DFT results

## Bi<sub>5</sub>Nb<sub>3</sub>O<sub>15</sub> (space group Pnc2, #30), O monovacancy, Wyckoff 4c, x = 0.48, y = 0.25, z = 0.36, in the chemical potential limit that most favors the defect
r2SCAN+rVV10 with HSE06 band edges results
remark: further charges may be stable; The perfect crystal gains by a distortion that a defect or a carrier set off in another calculation, so it is probably unstable at 0 K, and these numbers are for the undistorted form
defect formation energy ΔH<sub>D</sub>,q (q = +2, E<sub>F</sub> = E<sub>V</sub>): -3.75 eV

## Pb(SeO<sub>3</sub>)<sub>2</sub> (space group P2<sub>1</sub>/c, #14)
DFT (r2SCAN) results
energy above the convex hull: 94 meV atom⁻¹
cohesion energy: 3.61 eV per atom
theoretical density: 5.26 g/cc
formation energy with SOC: -0.804 eV per atom
measured: Pb(SeO3)2 (monoclinic): density = 5.461 g/cm³ (X-ray diffraction)

## scandium tellurate (space group P321, #150)
DFT (r2SCAN) results
aa component of the lattice thermal conductivity tensor at 300 K (BTE with r2SCAN force constants): 6.92 W/(m K)
component of the lattice thermal conductivity tensor along b at 300 K (DFT-r2SCAN, BTE): 6.92 W/(m K)
c-axis lattice thermal conductivity at 300 K from the Boltzmann transport equation with r2SCAN: 7.88 W/(m K)
thermal-conductivity-weighted median phonon mean free path at 300 K from r2SCAN BTE calculations: 63.2 nm
mean κ<sub>lat</sub> at 300 K with no phonon–isotope scattering (r2SCAN phonon BTE): 7.32 W/(m K)
four-phonon (4ph) share of scattering among the phonons responsible for heat transport at 300 K from the Peierls–Boltzmann equation in r2SCAN: 2.1 %

## Ba2BiAlTe5 (space group Cmc21)
r2SCAN+rVV10 and r2SCAN results
maximum longitudinal piezoelectric stress coefficient: 0.25 C/m²

## L12 CrPt<sub>3</sub>
HISS results
N(E) within ~0.4 eV of E<sub>F</sub>: 0.824 states/eV per atom
near-E<sub>F</sub> spin polarization: 43.95 %
maximum local spin moment: 3.594 μ_B
measured: ordered moment = 2.22 μB (for Cr, 300 K, ordered alloy)

## LaCrS<sub>3</sub> (space group Pnma, #62), (001) facet, terminated by S over La, from the bulk band edges
DFT (r2SCAN) results
surface electron affinity: 4.06 eV

## TiVPbC (space group P-3m1)
DFT (PBEsol) results
logarithmic average phonon frequency ω<sub>log</sub>: 25.9 meV
clean-limit London penetration depth: 54 nm
ξ<sub>0</sub> (clean limit): 2419 nm
λ × mean-squared phonon energy: 464 meV²

## Ba3SrCl4F4 (space group P4mm)
DFT (r2SCAN) results
electron density-of-states effective mass: 0.68 mₑ
effective conduction band density of states (300 K): 1.4e+19 cm^-3
energy distance from the lowest conduction band to the next: 0.28 eV
effective hole mass: 6.9 mₑ
hole DOS effective mass: 10 mₑ
N<sub>V</sub> (300 K): 8.5e+20 cm^-3